1. C13H10BrF3N2O2 (P-1): HSE06 computed smallest valence-to-conduction band separation at the same k-point 3.52 eV, computed fundamental gap including spin–orbit effects 3.50 eV
2. Ca2GaNbO6 (C2/m): r2SCAN shifted to the HSE06 gap static refractive index n(0) 2.05, optical dielectric constant 4.22, refractive index at 589 nm 2.10, optical anisotropy Δn in the long-wavelength limit 0.021, Δn at 589 nm 0.021, V-number 31